Calculated properties

rSCAN run on PdNiIn2 (space group P3m1) finished: volume of the unit cell = 73.24 Å³, number of atoms in the cell = 4
GGA-PBEsol run on ZnCd₃S₂Se₂ (space group Cm, monoclinic) finished: volume of the unit cell (16 atoms) = 397.2 Å³
GGA-PBE run on rock-salt AgCl (space group Fm-3m) finished: volume of the unit cell = 176.0 Å³, number of atoms in the cell = 8
HSE run on Zr2O (space group P-3m1) finished: volume of the unit cell (3 atoms) = 47.64 Å³
r²SCAN run on Sr₂KP (space group R3̄m, rhombohedral) finished: volume of the unit cell (hexagonal axes, Z = 3) = 602.8 Å³
HSE12s run on Zn₂MgGe₃As₆ (space group C2, monoclinic) finished: volume of the unit cell = 559.9 Å³, number of atoms in the cell = 24, volume per atom = 23.33 Å³
r2SCAN+rVV10 run on At3Cl2 (space group P1) finished: volume of the unit cell (Z = 2) = 415.7 Å³
AM05 run on Ca4Au4AsP3 (space group Fmm2) finished: volume of the unit cell (48 atoms) = 1008 Å³, volume per atom = 20.99 Å³
HSE run on Cu₃Ni₂Zr (space group P6/mmm, hexagonal) finished: volume of the unit cell = 79.81 Å³, number of atoms in the cell = 6
r2SCAN+rVV10 run on TiNa₂O₃ (space group C2/c, monoclinic) finished: volume of the unit cell (Z = 4) = 313.2 Å³
r²SCAN run on PdIrY₂ (space group Fm3̄m, cubic) finished: volume of the unit cell = 328.8 Å³, number of atoms in the cell = 16
GGA-PBE run on B20 CoGe (space group P213) finished: volume of the unit cell (8 atoms) = 99.80 Å³